{"formula": "La3BiO4Se3", "sg": "Amm2", "case": "electrons", "xc": "r²SCAN + SOC", "max. power factor/τ (T = 300 K) [×10¹⁰ W/(m K² s)]": 9.4, "max. power factor/τ (T = 600 K) [×10¹⁰ W/(m K² s)]": 26, "max. power factor/τ (T = 900 K) [×10¹⁰ W/(m K² s)]": 47}
{"formula": "HfTiAs2", "sg": "P-3m1", "xc": "r²SCAN", "number of 5d electrons per hafnium atom in filled states": 3.1, "number of 3d electrons per titanium atom in filled states": 2.9, "centre of gravity of the occupied Ti 3d states with respect to the Fermi energy [eV]": -2.48, "number of 4s electrons per arsenic atom in filled states": 1.5, "centre of gravity of the occupied As 4s states with respect to the Fermi energy [eV]": -11.91, "number of 4p electrons per arsenic atom in filled states": 3.8}